{"formula": "rubidium copper oxide (Rb₃CuO₂)", "sg": "P2₁/c, no. 14", "case": "gap: HSE06, wavelength: 589, thickness: 500", "xc": "DFT-r2SCAN", "computed EP at the smallest direct gap [eV]": 0.00}
{"formula": "Ba₃Ge₂O₈Sr", "sg": "P3̄m1, no. 164", "xc": "DFT-r2SCAN", "energy offset between the first and second valence bands [eV]": 0.00}